Calculations on rhombohedral In1 Ir1 Mg2 O6 [R3, #146] with r²SCAN yield an energy offset ΔE to the next same-spin valence band of 0.26 eV.

Calculations on monoclinic Cl3 Cu1 Rb1 [C2/c, #15] with r²SCAN yield an energy offset ΔE to the next same-spin valence band of 0.00 eV.

Calculations on monoclinic Cl8 H2 Pt1 Tl1 [C2/m, #12] with r2SCAN+rVV10 yield an energy offset ΔE to the next same-spin valence band of 0.24 eV.

With r2SCAN+rVV10, we obtain for orthorhombic Cd2 Mg1 Mn1 Te4 [Pmm2, #25] an energy offset ΔE to the next same-spin valence band of 0.00 eV.